{"compound": "BiSb₃Te₆", "space_group": "No. 6", "system": "freestanding sheet, 1 layer thick", "method": "PET-MAD-S 1.6+D3(BJ) (machine-learned potential)", "cleavage energy [J/m2]": 0.35}
{"compound": "3R-NbS2", "space_group": "R3m", "system": "sheet, 3 layers", "method": "PBE+D3(BJ)", "cleavage energy [J/m2]": 0.58}
{"compound": "SbScSe₂Te", "space_group": "No. 160", "system": "freestanding sheet, layer count 3", "method": "PET-OMAD-S+D3(BJ) (machine-learned potential)", "cleavage energy [J/m2]": 1.01}
{"compound": "brucite H₂MgO₂", "space_group": "No. 164", "system": "freestanding sheet, 1 layer thick", "method": "PBE+D3", "cleavage energy [J/m2]": 0.88}
{"compound": "cadmium dichloride", "space_group": "No. 166", "system": "freestanding sheet, layer count 3", "method": "PBEsol+D3(BJ)", "cleavage energy [J/m2]": 0.39}
{"compound": "GeS₂Se₄Sn₂", "space_group": "No. 8", "system": "freestanding sheet, layer count 2", "method": "PET-MAD-S 1.6+D3(BJ) (machine-learned potential)", "cleavage energy [J/m2]": 0.34}
{"compound": "Hf₂SSe₂Te", "space_group": "No. 6", "system": "freestanding sheet, 1 layer thick", "method": "PBE+D3(BJ)", "cleavage energy [J/m2]": 0.40}
{"compound": "ordered In₀.₅Ga₀.₅Se", "space_group": "No. 160", "system": "freestanding sheet, layer count 3", "method": "PBE+D3(BJ)", "cleavage energy [J/m2]": 0.32}
{"compound": "ordered AlTe₀.₅Se₀.₅", "space_group": "No. 160", "system": "freestanding sheet, layer count 2", "method": "PBE+D3(BJ)", "cleavage energy [J/m2]": 0.30}
{"compound": "ordered W₀.₅Mo₀.₅O₃", "space_group": "No. 26", "system": "freestanding sheet, layer count 2", "method": "rev-vdW-DF2", "cleavage energy [J/m2]": 0.32}
{"compound": "2H-lanthanum(II) bromide", "space_group": "No. 194", "system": "freestanding sheet, layer count 2", "method": "PBE+D3(BJ)", "cleavage energy [J/m2]": 0.25}
{"compound": "I₆PbSn", "space_group": "No. 146", "system": "freestanding sheet, layer count 2", "method": "MACE-MPA-0+D3(BJ) (machine-learned potential)", "cleavage energy [J/m2]": 0.20}
{"compound": "Se₆Sn₂Ti", "space_group": "No. 12", "system": "freestanding sheet, 1 layer thick", "method": "PBE+D3(BJ)", "cleavage energy [J/m2]": 0.41}
{"compound": "GaInSeTe", "space_group": "No. 8", "system": "freestanding sheet, layer count 2", "method": "PBE+D3(BJ)", "cleavage energy [J/m2]": 0.28}
{"compound": "ordered GaSb₀.₅As₀.₅", "space_group": "No. 99", "system": "freestanding sheet, layer count 3", "method": "PBE+D3(BJ)", "cleavage energy [J/m2]": 0.76}
{"compound": "ordered Ta₂Se₀.₅S₀.₅", "space_group": "No. 99", "system": "freestanding sheet, 1 layer thick", "method": "PBE+D3(BJ)", "cleavage energy [J/m2]": 1.12}
{"compound": "NbSSe", "space_group": "No. 186", "system": "freestanding sheet, 1 layer thick", "method": "PBE+rVV10L", "remark": "doubtful: it includes the strain energy of another functional's geometry", "cleavage energy [J/m2]": 0.28}
{"compound": "AgBP₂S₆", "space_group": "No. 5", "system": "freestanding sheet, 1 layer thick", "method": "rVV10", "cleavage energy [J/m2]": 0.29}
{"compound": "In₃SSeTe", "space_group": "No. 8", "system": "freestanding sheet, layer count 2", "method": "PBE+D3(BJ)", "cleavage energy [J/m2]": 0.29}
{"compound": "alpha-germanium(II) sulfide", "system": "freestanding sheet, layer count 3", "method": "rev-vdW-DF2", "cleavage energy [J/m2]": 0.51}
{"compound": "HfSe₆Sn₂", "space_group": "No. 12", "system": "freestanding sheet, layer count 2", "method": "PET-OMat-S+D3(BJ) (machine-learned potential)", "cleavage energy [J/m2]": 0.39}
{"compound": "rhombohedral graphite (carbon)", "space_group": "No. 166", "system": "freestanding sheet, 1 layer thick", "method": "rVV10", "cleavage energy [J/m2]": 0.42}
{"compound": "AsBrZr", "space_group": "No. 156", "system": "freestanding sheet, 1 layer thick", "method": "PBE+D3(BJ)", "cleavage energy [J/m2]": 0.40}
{"compound": "1T-SnSe2", "space_group": "P-3m1", "system": "sheet, 1 layer", "method": "PBE+D3", "cleavage energy [J/m2]": 0.31}
{"compound": "ε-InSe", "space_group": "P-6m2", "system": "sheet, 2 layers", "method": "PBE+D3(BJ)", "cleavage energy [J/m2]": 0.30}
{"compound": "1T-hafnium(IV) selenide", "space_group": "No. 164", "system": "freestanding sheet, 1 layer thick", "method": "rVV10", "cleavage energy [J/m2]": 0.38}
{"compound": "BiSbSe₃", "space_group": "No. 160", "system": "freestanding sheet, 1 layer thick", "method": "PET-OMAD-S+D3(BJ) (machine-learned potential)", "cleavage energy [J/m2]": 0.67}
{"compound": "vulcanite (cupric telluride)", "system": "freestanding sheet, 1 layer thick", "method": "PBE+D3", "cleavage energy [J/m2]": 0.45}
{"compound": "TiSn2S4Se2", "space_group": "C2/m", "system": "sheet, 1 layer", "method": "PBE+D3(BJ)", "cleavage energy [J/m2]": 0.38}
{"compound": "MoSTe", "space_group": "R3m", "system": "sheet, 2 layers", "method": "DFT (LDA)", "cleavage energy [J/m2]": 0.39}
{"compound": "Tl2O", "space_group": "R-3m", "system": "sheet, 1 layer", "method": "DFT (LDA)", "cleavage energy [J/m2]": 0.30}
{"compound": "tin(II) oxide", "space_group": "No. 31", "system": "freestanding sheet, layer count 4", "method": "PET-OMAD-S+D3(BJ) (machine-learned potential)", "cleavage energy [J/m2]": 0.63}